r²SCAN run on YCu2Si in Cmcm finished: total spin moment = 0.00 μB/formula unit
GGA-PBE run on FOSb in Pnma, No. 62 finished: total spin moment = 0.00 μB/formula unit
LDA run on CuP2U in P4/nmm, No. 129 (remark: another spin order may be lower) finished: total spin moment = 1.82 μB/formula unit
r²SCAN+rVV10 run on OsS2 in Pnnm, No. 58 finished: total spin moment = 0.00 μB/formula unit
r²SCAN run on SrGaGeH in P3m1 finished: total spin moment = 0.00 μB/formula unit
r²SCAN+rVV10 run on C6H18B10O2 in P-1, No. 2 finished: total spin moment = 0.00 μB/formula unit
r²SCAN run on AuGaTi2 in P4/mmm, No. 123 finished: total spin moment = 0.00 μB/formula unit
r²SCAN run on Co2CrMnZr2 in Cmcm, No. 63 (remark: doubtful: it relaxed to a cell whose proportions differ from the given one's by over 8%; another spin order may be lower) finished: total spin moment = 6.66 μB/formula unit
r²SCAN run on O6OsSr2Tl in P1, No. 1 finished: total spin moment = 1.0 μB/formula unit
HSE06+D3 run on MgIn2GeN4 in Pc finished: total spin moment = 0.00 μB/formula unit
r²SCAN run on Al2C3MgSi in Pbca, No. 61 finished: total spin moment = 0.00 μB/formula unit
r²SCAN+U run on Ba2CaO6W in Fm-3m, No. 225 finished: total spin moment = 0.00 μB/formula unit